First-principles data

[GGA-PBE] BaB₂Se₆ [Cmce, #64]: magnetic moment per formula unit = 0.00 μB
[r²SCAN+rVV10] Y₂GeS₄ [Fd3̄m, #227]: total magnetic moment per formula unit = 0.00 μB
[r²SCAN+U] CuPtCrO₄ [P4₁22, #91]: net magnetic moment = 0.00 μB per formula unit
[PW91] Re₃Co₅ [Pmm2, #25] (remark: another spin order may be lower): net moment = 4.98 μB/formula unit
[GGA-PBE] Be₄SiN₄ [Pmma, #51]: net moment per formula unit = 0.00 μB
[HSE] Ag2MgGeO4 [I-4]: net magnetic moment = 0.00 μB per formula unit
[r²SCAN+rVV10] CsRbPbI₆ [F4̄3m, #216]: magnetic moment = 0.00 μB per formula unit
[r²SCAN+U] AgCo₂Cl₆ [P2₁/m, #11]: net magnetic moment = 0.00 μB/formula unit
[GGA-PBE] Ce2Mo2C3 [C2/m]: magnetic moment per formula unit = 0.00 μB
[HSE] Na₃FeSiCO₇ [P2₁/m, #11] (remark: not the ground state): magnetic moment = 5.00 μB/formula unit
[r²SCANh] Ag₈Cu₈Hg₇MnGe₈S₃₂ [I4̄, #82] (remark: the magnetic order is undecided): total moment μ_tot = 5.00 μB per formula unit
[revPBE] MnAl2O4 spinel [Fd-3m] (remark: in its own antiferromagnetic order): magnetic moment = 0.00 μB/formula unit